DFT results

tetragonal Ta3Cu5 (P4/mmm), +1.6% biaxial strain in the (001) plane
functional: r2SCAN meta-GGA
lattice strain Δd/d_0 of the (001) planes: -2.435 %

tetragonal Mn4Ni5 (I4/mmm), -3% biaxial strain in the (001) plane
functional: DFT (PBEsol)
remark: not the ground state
lattice strain Δd/d_0 of the (001) planes: 3.522 %